{"formula": "Y2NiIrGa4", "sg": "Amm2", "xc": "r²SCAN", "resistivity times mean free path along worst axis [×10⁻¹⁶ Ω m²]": 28.2}
{"formula": "ZrIrSi", "sg": "P-62m", "xc": "r²SCAN+SOC", "energy of formation [eV/atom]": -1.03}
{"formula": "hexagonal C(0001) covered by TaN(11-20) (P-62m)", "xc": "r²SCAN+rVV10", "shortest distance across [Å]": 3.13}
{"formula": "tetragonal Pd6RhCr", "sg": "P4/mmm", "case": "-2% biaxial strain in the (110) plane", "xc": "PBEsol+DMFT", "largest lasting moment of a d shell in the paramagnet [μB]": 4.086, "largest instantaneous moment of a d shell [μB]": 4.219}
{"formula": "delafossite FeAgO2", "sg": "R-3m", "xc": "HSE", "sizes of the largest moments within atomic spheres (Fe) [μB]": 4.05, "sizes of the largest moments within atomic spheres (O) [μB]": 0.28}
{"formula": "monoclinic Cr2CuCoO8", "sg": "C2/m", "xc": "r²SCAN", "remark": "doubtful: it includes the strain energy of another functional's geometry", "energy of mixing from CuCrO4 and CoCrO4 in the Cmcm structure [meV/atom]": -23.28}
{"formula": "monoclinic NbSrRbO4", "sg": "P2_1/m", "xc": "r²SCAN", "electron mass (at 10° from c) [m_e]": 0.79, "electron mass (across that direction) [m_e]": 0.57}
{"formula": "tetragonal Al2S2Se", "sg": "I4_1md", "case": "neutral selenium monovacancy (V_Se), 40-atom cell", "xc": "DFT-LDA", "calculated widest gap near the Fermi level [eV]": 2.447, "calculated gap between filled and empty levels [eV]": 2.447}
{"formula": "monoclinic AgLi3Ge2O6", "sg": "P2_1", "xc": "HSE", "energy of formation [eV/atom]": -1.66}
{"formula": "tetragonal Ga4Co3Mn", "sg": "P4/mmm", "xc": "GGA-PBEsol", "net moment [μB/atom]": 0.29}
{"formula": "rhombohedral GaAlB2O6", "sg": "R-3", "case": "(01-12) surface, a half layer of B2O2 termination above 2 O", "xc": "r²SCAN", "surface energy [J/m2]": 1.31}
{"formula": "HfO(SO4)", "sg": "C2/c", "xc": "r²SCAN", "volume [Å³/atom]": 13.5}
{"formula": "monoclinic Cu2Pd6Sb", "sg": "C2/m", "xc": "r²SCAN", "calculated band gap [eV]": 0.00}
{"formula": "orthorhombic AlGa2Ni5", "sg": "Cmmm", "xc": "r²SCAN", "resistivity times mean free path along worst axis [×10⁻¹⁶ Ω m²]": 19.3}
{"formula": "monoclinic Ag2Se3Mo3O16", "sg": "C2", "xc": "DD-RSH-CAM+SOC", "calculated band gap [eV]": 4.93}
{"formula": "monoclinic AuHf4Si4", "sg": "C2/m", "xc": "r²SCAN", "interband ε2 (3 eV)": 15, "interband ε2 (5 eV)": 12}
{"formula": "orthorhombic ScAg2AsSe4", "sg": "Imma", "xc": "r²SCAN", "mean Bader charge (Ag) [e]": 0.43, "mean Bader charge (Sc) [e]": 1.79, "mean Bader charge (As) [e]": 0.64, "mean Bader charge (Se) [e]": -0.82}
{"formula": "SnSi4", "sg": "Imma", "xc": "r²SCAN", "remark": "without LO-TO splitting", "top optical phonon [cm-1]": 490}
{"formula": "rhombohedral Rh4MgY3", "sg": "R-3m", "xc": "r²SCAN", "elastic constant (C11) [GPa]": 175, "elastic constant (C12) [GPa]": 86.5, "elastic constant (C13) [GPa]": 88.0, "elastic constant (C33) [GPa]": 175, "elastic constant (C44) [GPa]": 45.8, "elastic constant (C14) [GPa]": 3.1}
{"formula": "cubic AlGaCuNi", "sg": "F-43m", "xc": "SCAN", "volume [Å³/atom]": 12.2}
{"formula": "hexagonal Zn4Cu2Ba3", "sg": "P-6m2", "xc": "r²SCAN", "states at the Fermi level per eV per atom of its element (Ba 5d)": 0.84, "states at the Fermi level per eV per atom of its element (Cu 3d)": 0.047, "states at the Fermi level per eV per atom of its element (Zn 3d)": 0.005}
{"formula": "monoclinic Ta3PrO9", "sg": "P2_1/m", "xc": "r²SCAN", "remark": "4f levels left out", "calculated band gap [eV]": 3.75}
{"formula": "orthorhombic Pt3Pd3Cr2", "sg": "Pmmm", "xc": "r²SCAN", "net moment [μB/atom]": 0.00}
{"formula": "rhombohedral Au4Ca3", "sg": "R-3", "xc": "r²SCAN", "calculated band gap [eV]": 0.00}
{"formula": "monoclinic BaAs2N", "sg": "C2/m", "xc": "GGA-PBEsol", "lowest optical phonon at the zone centre (negative if imaginary) [cm⁻¹]": 64.06}
{"formula": "orthorhombic CaNa4H6", "sg": "Cmcm", "xc": "r²SCAN", "energy of formation [eV/atom]": -0.36}
{"formula": "tetragonal Al3ZnSr", "sg": "I-4m2", "xc": "r²SCAN", "field gradient Vzz (Sr) [×10²¹ V/m²]": 1.88, "field gradient's asymmetry (Sr)": 0.00, "quadrupole coupling size (Sr) [MHz]": 13.9, "highest NQR line (Sr) [MHz]": 2.31, "field gradient Vzz (Zn) [×10²¹ V/m²]": -3.57, "field gradient's asymmetry (Zn)": 0.00}
{"formula": "trigonal Ir2SrP2", "sg": "P3_221", "xc": "HSE06 with spin–orbit coupling", "undoped conductivity over relaxation time (a, 300 K) [×10¹⁸ per Ω m s]": 0.00027, "undoped conductivity over relaxation time (a, 600 K) [×10¹⁸ per Ω m s]": 0.091, "undoped conductivity over relaxation time (a, 900 K) [×10¹⁸ per Ω m s]": 0.75, "undoped conductivity over relaxation time (c, 300 K) [×10¹⁸ per Ω m s]": 0.00040, "undoped conductivity over relaxation time (c, 600 K) [×10¹⁸ per Ω m s]": 0.15, "undoped conductivity over relaxation time (c, 900 K) [×10¹⁸ per Ω m s]": 1.3}
{"formula": "hexagonal SnInY4C2", "sg": "P-6m2", "xc": "r²SCAN", "interband ε2 (3 eV)": 6.5, "interband ε2 (5 eV)": 8.8}
{"formula": "orthorhombic MnYGe", "sg": "Pnma", "case": "(101) surface, YGe termination above Y", "xc": "r²SCAN", "outer atoms move out from slab middle (Y) [Å]": -0.10, "outer atoms move out from slab middle (Ge) [Å]": -0.15}
{"formula": "tetragonal Al2Rh4FeSc", "sg": "P4/mmm", "xc": "r²SCAN", "plasma frequency [eV]": 1.70, "rms Fermi velocity [×10⁵ m/s]": 2.86, "resistivity times mean free path [×10⁻¹⁶ Ω m²]": 55.4, "lowest plasma frequency [eV]": 1.54, "highest plasma frequency [eV]": 1.77, "resistivity times mean free path along best axis [×10⁻¹⁶ Ω m²]": 49.1}
{"formula": "HfZrS3", "sg": "C2/m", "xc": "r²SCAN", "shear modulus [GPa]": 52.3, "Young's modulus [GPa]": 131, "Poisson ratio": 0.25, "density [g/cm³]": 6.02, "hydrostatic bulk modulus [GPa]": 86.4, "universal anisotropy index": 0.71}